First-principles data

Task: estimate the PET-MAD-S 1.6 (machine-learned potential) result for LiPoO2Br (space group P21/m).
Answer: unit cell volume (Z = 2) 187.1 Å³

Task: estimate the HSE06 hybrid DFT result for YAl2Ge2 (space group P-3m1).
Answer: unit cell volume (Z = 1) 103.5 Å³ and volume per atom 20.71 Å³

Q: What does r2SCAN+rVV10 give for KMgAs (space group P63/mmc)?
A: The unit cell volume (6 atoms) is 173.1 Å³.

Q: What does r2SCAN+rVV10 give for PbSe3 (space group I4/mcm)?
A: The unit cell volume is 878.4 Å³, the number of formula units Z is 8 and the volume per atom is 27.45 Å³.